Calculated properties

With BEEF-vdW, we obtain for InGeBi (space group Cm) a volume of the conventional unit cell (Z = 2) of 167.6 Å³.
Calculations on PbGeBr6 (space group R-3) with rev-vdW-DF2 yield a volume of the conventional unit cell (hexagonal axes) of 769.2 Å³ and a number of atoms in the cell of 24.
With SevenNet-l3i5 (machine-learned potential), we obtain for La4Y2O9 (space group C2/m) a volume of the conventional unit cell (30 atoms) of 473.5 Å³.
With PET-OMAD-S (machine-learned potential), we obtain for tausonite (strontium titanium trioxide) a volume of the conventional unit cell of 58.85 Å³ and a number of formula units Z of 1.
Calculations on PdCu3Au (space group Cm) with PBEsol yield a volume of the conventional unit cell (10 atoms) of 132.2 Å³ and a volume per atom of 13.22 Å³.
Calculations on CaFe2PdO5 (space group P4/mbm) with r2SCAN yield a volume of the conventional unit cell (18 atoms) of 204.5 Å³ and a volume per atom of 11.36 Å³.
With r2SCAN, we obtain for MgNiRh2B (space group P4/mmm) a volume of the conventional unit cell of 63.65 Å³ and a number of atoms in the cell of 5.
Calculations on HgIn4As4Se (space group R3m) with MACE-MPA-0+D3(BJ) (machine-learned potential) yield a volume of the conventional unit cell (hexagonal axes, Z = 3) of 870.3 Å³.